formula; space group; system; method; calculated E_gap [eV]
C12H30N2O7; R3, no. 146; -; HSE06; 6.59
Gd1.25Y0.75WO6; P212121, no. 19; configurationally random alloy; HSE06; 4.96
Ca2AlAsO6; Fm-3m, no. 225; -; r2SCAN; 2.97
(010)-oriented Al3B2P4As surface; Cm, no. 8; 3.6 Å film; r2SCAN; 1.95
CsBiBrF3; C2/m, no. 12; -; HSE06; 4.87
NiSnF6; R-3, no. 148; -; HSE06; 5.37
Zn2GaMg; Pmma; -2% uniaxial strain along [001]; HSE06; 0.00
(001)-oriented Ta2NbW3Mo6 surface; Immm, no. 71; 6.7 Å film; HSE06; 0.00